Computed values

orthorhombic ScCoSi in Pnma, #62 / r²SCAN / energy above hull 0.0 meV/atom / cohesive energy 5.26 eV/atom / states at Fermi level 0.33 per eV per atom / unenhanced Sommerfeld coefficient 2.34 mJ/(mol K²) / density 5.04 g/cm³
Zr2Se2S in C2/c / r²SCAN / energy above hull 60 meV/atom / cohesive energy 5.51 eV/atom / states at Fermi level 0.50 per eV per atom / unenhanced Sommerfeld coefficient 5.90 mJ/(mol K²) / density 5.52 g/cm³
2H-LaBr2 in P63/mmc, #194 / r²SCAN+rVV10 / isochoric heat capacity (50 K) 37.2 J/(mol K) / isochoric heat capacity (100 K) 60.6 J/(mol K) / isochoric heat capacity (200 K) 70.8 J/(mol K) / isochoric heat capacity (298 K) 72.9 J/(mol K) / isochoric heat capacity (600 K) 74.4 J/(mol K) / isochoric heat capacity (1000 K) 74.7 J/(mol K)
cubic MgMnPdAu in F-43m, #216 / r²SCAN / energy above hull 49 meV/atom / cohesive energy 3.64 eV/atom / states at Fermi level 0.28 per eV per atom / unenhanced Sommerfeld coefficient 2.64 mJ/(mol K²) / density 9.86 g/cm³ / formation energy with spin-orbit coupling -0.537 eV/atom
tetragonal CaRhIn5 in P4/mmm, #123 / r²SCAN / energy above hull 10 meV/atom / cohesive energy 3.26 eV/atom / states at Fermi level 0.33 per eV per atom / unenhanced Sommerfeld coefficient 5.46 mJ/(mol K²) / density 7.32 g/cm³
natisite-type Li2VSiO5 / r²SCAN+U / isochoric heat capacity (50 K) 15.3 J/(mol K) / isochoric heat capacity (100 K) 52.2 J/(mol K) / isochoric heat capacity (200 K) 115.2 J/(mol K) / isochoric heat capacity (298 K) 153.0 J/(mol K) / isochoric heat capacity (600 K) 198.9 J/(mol K) / isochoric heat capacity (1000 K) 214.2 J/(mol K)
tetragonal Sr2In7Ge in P-4m2, #115 / r²SCAN / energy above hull 48 meV/atom / cohesive energy 2.79 eV/atom / states at Fermi level 0.21 per eV per atom / unenhanced Sommerfeld coefficient 4.8 mJ/(mol K²) / density 6.09 g/cm³
trigonal Ni2CoCuIn2 in P3m1, #156 / PBEsol+DMFT / electronic heat capacity coefficient γ 18.678 mJ/(mol K²)